DFT-HSE06 predicts that TiZnAl (space group P63/mmc) (-2% uniaxial strain along [1-100]) has a strain energy E_s of 4.354 meV/atom and an axial stress under uniaxial loading (tensile positive) of -4.588 GPa. DFT-r2SCAN gives WRu4NiAl2 (space group R-3m) (+2.4% biaxial strain in the (10-10) plane, other dimensions held) (remark: doubtful) a strain energy E_s of 27.29 meV/atom. MACE-MPA-0 (machine-learned potential) predicts that ZnGa3 (space group P4/mmm) (+1.5% uniaxial deformation along [110], cell otherwise fixed) (remark: doubtful: it relaxed to a cell whose proportions differ from the given one's by over 8%) has a strain energy E_s of 0.811 meV/atom and an axial stress under uniaxial loading (tensile positive) of 0.931 GPa. DFT-HSE06 gives SrRuFeO6 (space group P-31c) (-3% biaxial strain parallel to (0001)) (remark: doubtful: two programs disagree under PBEsol) a strain energy E_s of 20.32 meV/atom. DFT-r2SCAN gives Si5Ge6C (space group P3m1) (+1.5% uniaxial deformation along [0001], cell otherwise fixed) a strain energy E_s of 2.785 meV/atom and an axial stress under uniaxial loading (tensile positive) of 3.010 GPa. OFR2 gives Sc4FeAl3 (space group P4/mmm) (+2.4% biaxial (001) strain at constant perpendicular cell length) (remark: doubtful) a strain energy E_s of 12.39 meV/atom. DFT-HSE06 gives Sr2Pd3CuBi4 (space group P-4m2) (-1.6% uniaxial deformation along [100]) (remark: doubtful) a strain energy E_s of 0.116 meV/atom. DFT-r2SCAN gives In4Al2P3Sb3 (space group P3m1) (+0.8% uniaxial strain along [11-20]) a strain energy E_s of 0.318 meV/atom and an axial stress under uniaxial loading (tensile positive) of 0.549 GPa.